{"formula": "V2RuRh", "sg": "Amm2", "xc": "r2SCAN meta-GGA", "magnetisation [T]": 0.041, "spin polarisation at Fermi level [%]": 0.0}
{"formula": "Pu(BF4)3", "sg": "P6_3/m", "xc": "r2SCAN+U", "magnetisation [T]": 0.28}
{"formula": "Sc2MgZr3", "sg": "Cmcm", "xc": "r2SCAN meta-GGA", "magnetisation [T]": 0.12, "spin polarisation at Fermi level [%]": 22}
{"formula": "Zr2RuZn3", "sg": "R-3m", "xc": "r2SCAN meta-GGA", "magnetisation [T]": 0.14, "spin polarisation at Fermi level [%]": 0.0}